Formula; Space group; Theory; ΔH_f [eV per atom]; lab value
EuH₂P₂O₅; Amm2; r2SCAN+rVV10; -2.09; -
WCrRa₂O₆; C2/m; r2SCAN+U+rVV10; -2.69; -
GaNaH₈; C222₁; r²SCAN; -0.07; -
Al₃P₂As; P3m1; PET-OMAD-S (machine-learned potential); -0.52; -
calcium heptafluorotantalate; Imma; r²SCAN; -3.71; -
lithium vanadyl phosphate; Cmme; r2SCAN+U; -2.55; -
AuKTe; P6₃/mmc; PET-OMAD-S (machine-learned potential); -0.60; -
rhombohedral potassium iodate; -; GGA-PBE; -0.92; KIO3 (P1): formation enthalpy = -508 kJ/mol (298 K)
Ir₃CaGe₂; Imma; r²SCAN; -0.56; -
ordered Hf₀.₂₅Zr₀.₇₅C; Pm3̄m; GGA-PBE; -0.95; -
CdAgPd₂; Fm3̄m; r²SCAN; -0.30; -
AlHgCl₄; P1̄; r2SCAN+D4; -1.47; -
Sn₂Hg₂BaNa; P6̄m2; GGA-PBE; -0.42; -
Zr₃SiC₂; P6₃/mmc; r²SCAN; -0.92; -
ScCo3BeB; P6/mmm; GGA-PBE; -0.43; -
Ba₂Ca₂Ti₂O₉; Pc; r²SCAN; -3.09; -